{"formula": "Cs2NiTe3", "sg": "Cmcm", "xc": "r²SCAN+rVV10", "cell volume V (Z = 4) [Å³]": 939.8, "volume per atom [Å³]": 39.16}
{"formula": "TaWRu3Co3", "sg": "P4mm, no. 99", "xc": "DFT-HSE06", "cell volume V [Å³]": 102.3, "number of atoms in the cell": 8, "volume per atom [Å³]": 12.79}
{"formula": "AlInGaAsP2", "sg": "C222_1, no. 20", "xc": "DFT-PBEsol", "cell volume V [Å³]": 543.3, "number of formula units Z": 4, "volume per atom [Å³]": 22.64}
{"formula": "rock-salt InN", "sg": "Fm-3m", "xc": "SevenNet-0 (machine-learned potential)", "cell volume V [Å³]": 104.6, "number of formula units Z": 4}
{"formula": "In3GaP2Sb2", "sg": "Cm, no. 8", "xc": "DFT-HSE06", "cell volume V (16 atoms) [Å³]": 457.9}
{"formula": "W5B2Si", "sg": "I4/mcm", "xc": "SevenNet-l3i5 (machine-learned potential)", "cell volume V [Å³]": 413.0, "number of atoms in the cell": 32, "volume per atom [Å³]": 12.91}
{"formula": "farringtonite Mg3(PO4)2", "sg": "P21/c", "xc": "DFT-PBE", "cell volume V [Å³]": 330.5, "number of formula units Z": 2}
{"formula": "LiCuMn2O8(O2)", "sg": "P1, no. 1", "xc": "DFT-PBE", "cell volume V (14 atoms) [Å³]": 291.2}
{"formula": "Pt2TeIBr", "sg": "Imm2, no. 44", "xc": "r²SCAN+D4", "cell volume V (10 atoms) [Å³]": 286.3, "volume per atom [Å³]": 28.63}
{"formula": "Ra2MnO4", "sg": "Fmm2, no. 42", "xc": "r²SCAN+rVV10", "cell volume V (Z = 4) [Å³]": 435.7}
{"formula": "K2AgAuCl6", "sg": "P2_1/c, no. 14", "xc": "r²SCAN+rVV10", "cell volume V [Å³]": 527.2, "number of atoms in the cell": 20}
{"formula": "TaNbN2", "sg": "Ama2, no. 40", "xc": "SevenNet-l3i5 (machine-learned potential)", "cell volume V [Å³]": 352.9, "number of formula units Z": 8}
{"formula": "Cu3AgCd2Si2Se8", "sg": "C2, no. 5", "xc": "BLYP", "cell volume V [Å³]": 814.2, "number of formula units Z": 2, "volume per atom [Å³]": 25.44}
{"formula": "LiIrS2", "sg": "R-3m, no. 166", "xc": "DFT-r2SCAN", "cell volume V (hexagonal axes, Z = 3) [Å³]": 193.3, "volume per atom [Å³]": 16.11}
{"formula": "La3Ni2C6", "sg": "I4/mmm, no. 139", "xc": "DFT-PBEsol", "cell volume V [Å³]": 319.2, "number of formula units Z": 2, "volume per atom [Å³]": 14.51}
{"formula": "Sc2WRu5B2", "sg": "P4/mbm, no. 127", "xc": "DFT-r2SCAN", "cell volume V [Å³]": 267.4, "number of atoms in the cell": 20, "volume per atom [Å³]": 13.37}